{"compound": "4H-ZnSe", "method": "DFT (r2SCAN)", "cell volume (Z = 4) [Å³]": 182.2}